compound; symmetry; theory; result
As3 Ga2 In4 Sb3; C2, monoclinic; MACE-MPA-0 (machine-learned potential); unit-cell volume (Z = 2) 735.6 Å³
As1 B1 In1 Sb1; Pmm2, orthorhombic; DFT-r2SCAN; "unit-cell volume 92.28 Å³; number of atoms in the cell 4"
MgZnSe2; P-4m2; DFT-PBEsol; unit-cell volume (4 atoms) 96.91 Å³
W; I4/mmm, tetragonal; DFT-r2SCAN; "unit-cell volume 32.15 Å³; number of atoms in the cell 2"
Mn2 Zr3; C2/c, monoclinic; DFT-r2SCAN; unit-cell volume (20 atoms) 397.8 Å³
Fe1 V14 W1; Cmmm, orthorhombic; DFT-r2SCAN; "unit-cell volume 424.6 Å³; number of atoms in the cell 32; volume per atom 13.27 Å³"
La2Y2O; P4/mmm; r2SCAN+D3(BJ); "unit-cell volume 132.3 Å³; number of formula units Z 1; volume per atom 26.45 Å³"
Xe; Im-3m, cubic; rev-vdW-DF2; "unit-cell volume 122.5 Å³; number of atoms in the cell 2; volume per atom 61.24 Å³"
Pb4 S1 Se1 Te2; Pmm2, orthorhombic; DFT (LDA); "unit-cell volume 236.2 Å³; number of formula units Z 1"
Al2 Au12 Ca5; C2/m, monoclinic; DFT-r2SCAN; unit-cell volume (Z = 2) 792.7 Å³
In1 Lu1 Nb2 O8; Cm, monoclinic; SevenNet-0 (machine-learned potential); "unit-cell volume (Z = 2) 360.8 Å³; volume per atom 15.04 Å³"
Al4 Ge1 S10 Si1; Pmn2₁, orthorhombic; PET-OMat-S (machine-learned potential); unit-cell volume (32 atoms) 700.6 Å³